With r²SCAN, we obtain for Ca8Ru3N8 [C2/m] an average Bader volume of Ca of 13.0 Å3, an average Bader volume of Ru of 24.1 Å3 and an average Bader volume of N of 16.9 Å3.

With r²SCAN, we obtain for Ca3SeO6 [P21/c] an average Bader volume of Ca of 11.5 Å3, an average Bader volume of Se of 6.2 Å3 and an average Bader volume of O of 13.3 Å3.

Calculations on Sr2CoTaO6 [Fm-3m] with r²SCAN+U yield an average Bader volume of Sr of 15.2 Å3, an average Bader volume of Co of 7.0 Å3, an average Bader volume of Ta of 8.7 Å3 and an average Bader volume of O of 11.9 Å3.

Calculations on KCrP2SeS6 [C2] with r²SCAN+rVV10 yield an average Bader volume of K of 22.3 Å3, an average Bader volume of Cr of 9.9 Å3, an average Bader volume of P of 11.0 Å3, an average Bader volume of Se of 29.6 Å3 and an average Bader volume of S of 29.1 Å3.

With r²SCAN, we obtain for Ca4AuBi [P21/m] an average Bader volume of Ca of 17.6 Å3, an average Bader volume of Au of 53.9 Å3 and an average Bader volume of Bi of 61.0 Å3.

With r²SCAN, we obtain for SrMg7Zn5 [Imm2] an average Bader volume of Sr of 20.6 Å3, an average Bader volume of Mg of 9.8 Å3 and an average Bader volume of Zn of 32.2 Å3.

With r²SCAN, we obtain for Sr2Rh4Sn3Bi [P-4m2] an average Bader volume of Sr of 19.1 Å3, an average Bader volume of Rh of 23.8 Å3, an average Bader volume of Sn of 22.7 Å3 and an average Bader volume of Bi of 25.4 Å3.

Calculations on HgCdOSe [Pca21] with r²SCAN yield an average Bader volume of Hg of 24.0 Å3, an average Bader volume of Cd of 18.6 Å3, an average Bader volume of O of 14.2 Å3 and an average Bader volume of Se of 29.0 Å3.

Calculations on Ag2Zn7Ga2 [C2/m] with r²SCAN yield an average Bader volume of Ag of 18.1 Å3, an average Bader volume of Zn of 15.1 Å3 and an average Bader volume of Ga of 16.8 Å3.

With r²SCAN, we obtain for Sr2Ni16Ga [R3m] an average Bader volume of Sr of 15.8 Å3, an average Bader volume of Ni of 12.7 Å3 and an average Bader volume of Ga of 12.0 Å3.

With r²SCAN+rVV10, we obtain for K2CdHfTe4 [P2/m] an average Bader volume of K of 22.3 Å3, an average Bader volume of Cd of 20.1 Å3, an average Bader volume of Hf of 15.5 Å3 and an average Bader volume of Te of 45.4 Å3.

With r²SCAN, we obtain for Y3Mg3IrCuZn [P-6] an average Bader volume of Y of 17.6 Å3, an average Bader volume of Mg of 8.7 Å3, an average Bader volume of Ir of 40.4 Å3, an average Bader volume of Cu of 39.0 Å3 and an average Bader volume of Zn of 36.2 Å3.